First-principles data

Hf3Ir2Au3 [P-62m, #189]
functional: r²SCAN
interband contribution to ε_2 at 0.5 eV: 79
interband contribution to ε_2 at 0.75 eV: 54
interband contribution to ε_2 at 1 eV: 38
interband contribution to ε_2 at 1.25 eV: 36
interband contribution to ε_2 at 1.5 eV: 26
interband contribution to ε_2 at 2 eV: 17

InGa2Al [Pmmm]
functional: r²SCAN
interband contribution to ε_2 at 3 eV: 6.1
interband contribution to ε_2 at 5 eV: 1.5

Zr5RuCu4 [P4/mmm, #123]
functional: r²SCAN
interband contribution to ε_2 at 3 eV: 11
interband contribution to ε_2 at 5 eV: 11

BaAu3P [Cmcm, #63]
functional: r²SCAN
interband contribution to ε_2 at 0.5 eV: 40
interband contribution to ε_2 at 0.75 eV: 36
interband contribution to ε_2 at 1 eV: 32
interband contribution to ε_2 at 1.25 eV: 22
interband contribution to ε_2 at 1.5 eV: 17
interband contribution to ε_2 at 2 eV: 16

Pd3Au4Zn4 [Immm, #71]
functional: r²SCAN
interband contribution to ε_2 at 3 eV: 7.2
interband contribution to ε_2 at 5 eV: 5.5

NiHfTe [Cmcm, #63]
functional: r²SCAN+rVV10
interband contribution to ε_2 at 3 eV: 10
interband contribution to ε_2 at 5 eV: 11

Y3PtGa3 [C2/m, #12]
functional: r²SCAN
interband contribution to ε_2 at 0.5 eV: 44
interband contribution to ε_2 at 0.75 eV: 44
interband contribution to ε_2 at 1 eV: 37
interband contribution to ε_2 at 1.25 eV: 25
interband contribution to ε_2 at 1.5 eV: 21
interband contribution to ε_2 at 2 eV: 13

SrCaAu2Bi2 [P-3m1]
functional: r²SCAN+rVV10
interband contribution to ε_2 at 0.5 eV: 7.8
interband contribution to ε_2 at 0.75 eV: 11
interband contribution to ε_2 at 1 eV: 9.6
interband contribution to ε_2 at 1.25 eV: 8.5
interband contribution to ε_2 at 1.5 eV: 14
interband contribution to ε_2 at 2 eV: 28

gamma-phase Ni2Zn11
functional: r²SCAN
interband contribution to ε_2 at 3 eV: 21
interband contribution to ε_2 at 5 eV: 5.2

ScPd2Bi [Fm-3m, #225]
functional: r²SCAN
interband contribution to ε_2 at 3 eV: 13
interband contribution to ε_2 at 5 eV: 9.8

Y3Pd4Zn4 [Immm, #71]
functional: r²SCAN
interband contribution to ε_2 at 0.5 eV: 113
interband contribution to ε_2 at 0.75 eV: 82
interband contribution to ε_2 at 1 eV: 45
interband contribution to ε_2 at 1.25 eV: 34
interband contribution to ε_2 at 1.5 eV: 25
interband contribution to ε_2 at 2 eV: 14

PtAsBr [P42/mmc, #131]
functional: r²SCAN+rVV10
interband contribution to ε_2 at 0.5 eV: 25
interband contribution to ε_2 at 0.75 eV: 19
interband contribution to ε_2 at 1 eV: 14
interband contribution to ε_2 at 1.25 eV: 9.1
interband contribution to ε_2 at 1.5 eV: 5.7
interband contribution to ε_2 at 2 eV: 5.2

LaNiSi3 [I4mm, #107]
functional: r²SCAN
interband contribution to ε_2 at 3 eV: 19
interband contribution to ε_2 at 5 eV: 11

manganese mononitride [F-43m, #216]
functional: r²SCAN
interband contribution to ε_2 at 3 eV: 10
interband contribution to ε_2 at 5 eV: 4.0

Po [R-3m]
functional: r²SCAN+rVV10
interband contribution to ε_2 at 3 eV: 0.04
interband contribution to ε_2 at 5 eV: 0.04

Fe2CoPdN [P4/mmm]
functional: r²SCAN
interband contribution to ε_2 at 3 eV: 15
interband contribution to ε_2 at 5 eV: 9.0